At the DFT (r2SCAN) level, trigonal RhSn4 (space group P3121, trigonal) shows an E_f of -0.22 eV atom⁻¹.
At the r2SCAN+U level, tetragonal CuNiRhF6 (space group P42nm, tetragonal) shows a site-resolved magnetic moment (Cu) of 0.34 μ_B, a site-resolved magnetic moment (Ni) of 1.73 μ_B and a site-resolved magnetic moment (Rh) of -0.27 μ_B.